Q: What does DFT-PBEsol give for the (11-20) surface of Cr4InAlC2 (P-6m2) (film thickness 7.2 Å)?
A: The electronic DOS in a window of about ±0.2 eV centered on the Fermi energy is 0.813 states/eV per atom, the degree of spin polarisation around EF is 15.28 % and the largest on-site spin moment is 1.964 Bohr magnetons.

Task: estimate the DFT-PBEsol result for the (110) surface of La2RhSn4 (Amm2) (film thickness 6.5 Å).
Answer: electronic DOS in a window of about ±0.2 eV centered on the Fermi energy 0.483 states/eV per atom

Task: estimate the OFR2 result for La2CuZnSi2 (P-6m2).
Answer: electronic DOS in a window of about ±0.2 eV centered on the Fermi energy 0.792 states/eV per atom

Q: What does DFT-r2SCAN give for a nanosheet of brucite-type H2CoO2 (2-layer slab)?
A: The electronic DOS in a window of about ±0.2 eV centered on the Fermi energy is 1.003 states/eV per atom, the degree of spin polarisation around EF is -100 % and the largest on-site spin moment is 2.707 Bohr magnetons.

Q: What does DFT (LDA) give for SrHg2Ga2 (P4/nmm) ((110)-plane biaxial strain: +2%) (remark: doubtful)?
A: The electronic DOS in a window of about ±0.2 eV centered on the Fermi energy is 0.366 states/eV per atom.

Q: What does DFT (LDA) give for NbMoPd (P4/nmm)?
A: The electronic DOS in a window of about ±0.2 eV centered on the Fermi energy is 0.693 states/eV per atom.

Q: What does DFT-PBEsol give for NbAu (P21/m)?
A: The electronic DOS in a window of about ±0.2 eV centered on the Fermi energy is 0.804 states/eV per atom and the ⟨vF⟩ is 5.076 10⁵ m/s.

Q: What does N12-SX give for Hf2SnAs3 (P-4m2)?
A: The electronic DOS in a window of about ±0.2 eV centered on the Fermi energy is 0.237 states/eV per atom.

Q: What does OFR2 give for the (001) surface of La3Pt2Si4 (C2/m) (film thickness 8.3 Å)?
A: The electronic DOS in a window of about ±0.2 eV centered on the Fermi energy is 0.836 states/eV per atom.

Q: What does DFT-r2SCAN give for the (10-10) surface of PtB (P-3m1) (8.0 Å film)?
A: The electronic DOS in a window of about ±0.2 eV centered on the Fermi energy is 0.303 states/eV per atom.

Task: estimate the r²SCAN+rVV10 result for ZrVW (Imma).
Answer: electronic DOS in a window of about ±0.2 eV centered on the Fermi energy 1.199 states/eV per atom

Q: What does DFT-PBEsol give for CrPt6Cu (Fm-3m) (4 GPa) (remark: doubtful)?
A: The electronic DOS in a window of about ±0.2 eV centered on the Fermi energy is 1.099 states/eV per atom.